Compound; Space group; System; Theory; Result
Mg3Al2Si3O12; Ia-3d; at 300 K; DFT (r2SCAN); "isochoric heat capacity 2.89 MJ/(m³ K); cubic forces at classical thermal displacements percent of harmonic 12"
triclinic Nd2Cu(SO4)2(TeO3)2; P-1; evaluated at temperature T = 300 K; DFT (r2SCAN); isochoric heat capacity 2.09 MJ/(m³ K)